Calculated properties

When ordered Hg₀.₃₇₅Zn₀.₆₂₅S₀.₆₂₅Se₀.₃₇₅ (P3m1, No. 156) (+2.4% biaxial (0001) strain at constant perpendicular cell length) is calculated with PBEsol, the lowest optical phonon at the zone centre (negative if imaginary) is 16.90 cm⁻¹.
We ran MACE-MPA-0 (machine-learned potential) on Zr₄Ta₄CuAu₃ (I4mm, No. 107) and found that its lowest optical phonon at the zone centre (negative if imaginary) is 47.19 cm⁻¹.
When YZnPO (R-3m) (+2.25% shear strain between [1-100] and [11-20]) is calculated with PBEsol, the lowest optical phonon at the zone centre (negative if imaginary) is 84.09 cm⁻¹.
When Tl₂SCl₆ (Immm, No. 71) is calculated with r²SCAN, the lowest optical phonon at the zone centre (negative if imaginary) is 29.72 cm⁻¹.
When GeS₂ (germanium(IV) sulfide) (Fdd2, No. 43) (+1.6% uniaxial deformation along [010], cell otherwise fixed) is calculated with PBEsol, the lowest optical phonon at the zone centre (negative if imaginary) is 30.12 cm⁻¹.
We ran PBEsol on BaRhGa (P4/nmm, No. 129) and found that its lowest optical phonon at the zone centre (negative if imaginary) is 61.12 cm⁻¹.
When ordered Ag₂ZnSiSe₁.₅S₂.₅ (P1, No. 1) is calculated with PBEsol, the lowest optical phonon at the zone centre (negative if imaginary) is 31.62 cm⁻¹, the mean electronic relative permittivity is 7.337 and the long-wavelength refractive index (mean over directions) is 2.709.
When ordered In₀.₆Ga₀.₄As₀.₂Sb₀.₈ (R3m, No. 160) (under uniaxial strain of -0.75% in the [0001] direction) is calculated with PBEsol, the lowest optical phonon at the zone centre (negative if imaginary) is 25.85 cm⁻¹.